Computed values

Task: estimate the DFT (PBE) result for orthorhombic HgPbSSe in No. 25.
Answer: volume of the unit cell (Z = 1) 113.0 Å³ and volume per atom 28.25 Å³

Q: What does DFT (PBEsol) give for orthorhombic Ti2ZrHfO8 in No. 38?
A: The unit cell volume is 248.3 Å³ and the number of formula units Z is 2.

Task: estimate the r2SCAN+U+rVV10 result for tetragonal WCs3Cl7 in No. 127.
Answer: unit cell volume (22 atoms) 711.3 Å³ and volume per atom 32.33 Å³

Task: estimate the PET-MAD-S 1.6+D3(BJ) (machine-learned potential) result for monoclinic SiGe5N8 in No. 6.
Answer: cell volume V 166.3 Å³ and number of formula units Z 1

Task: estimate the r2SCAN+rVV10 result for Sc4AsTe3 in Cmmm.
Answer: unit cell volume (Z = 2) 384.2 Å³

Task: estimate the r2SCAN+rVV10 result for hexagonal Sn3Zr5 in No. 193.
Answer: cell volume (Z = 2) 361.0 Å³

Q: What does DFT (r2SCAN) give for tetragonal Ge3Sn in No. 115?
A: The conventional cell volume is 103.1 Å³ and the number of atoms in the cell is 4.

Q: What does r2SCAN+rVV10 give for trigonal NiSe2 in No. 164?
A: The conventional cell volume (3 atoms) is 54.12 Å³.

Q: What does r2SCAN+rVV10 give for RbCeTeS in R3m?
A: The cell volume (hexagonal axes) is 411.6 Å³, the number of formula units Z is 3 and the volume per atom is 34.30 Å³.

Task: estimate the DFT (r2SCAN) result for cubic Sr4KB3N6 in No. 229.
Answer: unit cell volume 462.8 Å³, number of atoms in the cell 28 and volume per atom 16.53 Å³

Q: What does DFT (PBEsol) give for monoclinic Mo5Ti3 in No. 12?
A: The conventional cell volume (16 atoms) is 245.5 Å³.

Q: What does r2SCAN+SOC give for monoclinic Os2Ca2Ge2C in No. 12?
A: The volume of the unit cell is 253.9 Å³, the number of formula units Z is 2 and the volume per atom is 18.13 Å³.

Q: What does hybrid DFT (HSE06) give for cubic SnF3 in No. 225?
A: The cell volume V (Z = 8) is 667.4 Å³.

Q: What does DFT (r2SCAN) give for cubic ReMnSr2O6 in No. 225 (remark: doubtful)?
A: The unit cell volume is 495.9 Å³ and the number of atoms in the cell is 40.

Task: estimate the DFT (PBEsol) result for VNbC2 in I41/amd.
Answer: volume of the unit cell 159.6 Å³, number of atoms in the cell 16 and volume per atom 9.975 Å³

Q: What does DFT (PBE) give for trigonal AlNaI2Cl2 in No. 152?
A: The volume of the conventional unit cell (18 atoms) is 750.4 Å³.

Q: What does DFT (r2SCAN) give for Mg2Ge3O8 in C2/m?
A: The conventional cell volume is 268.6 Å³ and the number of atoms in the cell is 26.

Task: estimate the MS-B86bl result for tetragonal GaAlPt2Ca in No. 129.
Answer: unit cell volume 185.7 Å³, number of atoms in the cell 10 and volume per atom 18.57 Å³

Q: What does DFT (r2SCAN) give for monoclinic Ag3NaFr4S4 in No. 12?
A: The volume of the conventional unit cell is 856.9 Å³ and the number of atoms in the cell is 24.

Q: What does DFT (PBEsol) give for triclinic Si3GeS4Se4 in No. 1?
A: The volume of the unit cell is 288.9 Å³ and the number of atoms in the cell is 12.

Q: What does DFT (r2SCAN) give for hexagonal Cu6Fe2MgGe4 in No. 191?
A: The conventional cell volume (13 atoms) is 180.3 Å³.

Q: What does DFT (r2SCAN) give for hexagonal BaSi2 in No. 191?
A: The unit cell volume (3 atoms) is 74.99 Å³ and the volume per atom is 25.00 Å³.

Task: estimate the RPBE result for cubic Co4Zr4Sb3As in No. 215.
Answer: cell volume V (12 atoms) 226.1 Å³

Task: estimate the DFT (LDA) result for orthorhombic Al3ZnRu2 in No. 65.
Answer: unit cell volume (12 atoms) 158.7 Å³ and volume per atom 13.23 Å³

Task: estimate the DFT (PBEsol) result for LiMgAs in P4/nmm.
Answer: unit cell volume (6 atoms) 103.2 Å³

Q: What does DFT (r2SCAN) give for monoclinic Si5Ge3 in No. 8?
A: The unit cell volume is 349.9 Å³, the number of atoms in the cell is 16 and the volume per atom is 21.87 Å³.

Q: What does B3PW91 give for trigonal Hg3Cd3S4Se2 in No. 156?
A: The unit cell volume (12 atoms) is 326.3 Å³.

Q: What does DFT (PBEsol) give for monoclinic TlSeO2F in No. 11?
A: The cell volume V is 190.5 Å³, the number of atoms in the cell is 10 and the volume per atom is 19.05 Å³.

Q: What does r2SCAN+rVV10 give for monoclinic Tc6Cs4Se13 in No. 15?
A: The volume of the conventional unit cell is 2550 Å³ and the number of formula units Z is 4.

Task: estimate the hybrid DFT (HSE06) result for SrLaFe3O7 in P21.
Answer: volume of the unit cell (24 atoms) 353.0 Å³

Q: What does DFT (r2SCAN) give for Cs2PdS2 in Immm?
A: The unit cell volume is 293.6 Å³ and the number of formula units Z is 2.

Task: estimate the hybrid DFT (HSE06) result for monoclinic Zn2PbMgSe2S2 in No. 8.
Answer: unit-cell volume 374.6 Å³ and number of formula units Z 2